{"compound": "GeH₄", "space_group": "C2/c", "method": "DFT (LDA)", "remark": "doubtful: it relaxed to a cell whose proportions differ from the given one's by over 8%", "volume of the conventional unit cell [Å³]": 195.0, "number of atoms in the cell": 20}
{"compound": "Rh₂Hf₈O", "space_group": "C2/m", "method": "DFT-r2SCAN", "volume of the conventional unit cell (22 atoms) [Å³]": 413.4, "volume per atom [Å³]": 18.79}